Simulation summary

## fresnoite (Ba₂O₈Si₂Ti), V_Ba center
r2SCAN with HSE06 band edges results
remark: further charges may be stable
emission linewidth at 300 K for electron capture by the -1 charge state: 0.81 eV